Q: What does r²SCAN give for Ag2S2SeSn (Cmc2_1)?
A: The unit cell volume is 614.9 Å³ and the number of formula units Z is 4.

Q: What does GGA-PBEsol give for Ge7Si4Sn (P1)?
A: The unit cell volume (Z = 1) is 271.5 Å³.

Task: estimate the SCAN result for Rb2Ga2SiGe (P-6m2).
Answer: unit cell volume 176.8 Å³ and number of atoms in the cell 6

Q: What does B3LYP give for rocksalt titanium carbide (Fm-3m)?
A: The unit cell volume (8 atoms) is 81.92 Å³ and the volume per atom is 10.24 Å³.

Task: estimate the r²SCAN+rVV10 result for BInO4Zn (Pnma).
Answer: unit cell volume (28 atoms) 298.2 Å³ and volume per atom 10.65 Å³

Q: What does vdW-DF-cx give for WMo3S8 (Cm)?
A: The unit cell volume is 419.8 Å³, the number of atoms in the cell is 24 and the volume per atom is 17.49 Å³.

Q: What does PET-OMAD-S (machine-learned potential) give for LuLiSSe (R-3m)?
A: The unit cell volume (hexagonal axes, 24 atoms) is 498.1 Å³.

Task: estimate the DFT-LDA result for AgAl3P2Se2 (P-4m2).
Answer: unit cell volume 174.2 Å³ and number of atoms in the cell 8

Q: What does r²SCAN give for W23Si44Bi8As2 (C2/m)?
A: The unit cell volume is 2466 Å³ and the number of formula units Z is 2.

Task: estimate the r²SCAN+rVV10 result for AsRbZn (P6_3/mmc).
Answer: unit cell volume (6 atoms) 166.6 Å³

Task: estimate the vdW-DF-C09 result for BaCuGa (P4/nmm).
Answer: unit cell volume 149.9 Å³ and number of atoms in the cell 6

Task: estimate the r²SCAN+rVV10 result for weberite-type O7TaY3 (C222_1).
Answer: unit cell volume 579.3 Å³ and number of atoms in the cell 44

Task: estimate the r²SCAN result for MgSnN2 (Pna21).
Answer: unit cell volume 222.4 Å³, number of atoms in the cell 16 and volume per atom 13.90 Å³

Task: estimate the r²SCAN result for zeta-C3Nb4.
Answer: unit cell volume (hexagonal axes, Z = 3) 262.3 Å³

Q: What does r²SCAN give for Hg4In3Li4 (P2/m)?
A: The unit cell volume is 227.6 Å³ and the number of formula units Z is 1.

Task: estimate the r²SCAN result for CuGeS7Y3 (P6_3).
Answer: unit cell volume 491.3 Å³ and number of formula units Z 2